Computed values

[r2SCAN+U] BaNiO2 in Cmcm: modulus of rigidity = 31 GPa, modulus of elasticity in tension = 83 GPa
[r²SCAN] Ir1 La5 S4 in I4/mmm: modulus of rigidity = 39 GPa, modulus of elasticity in tension = 102 GPa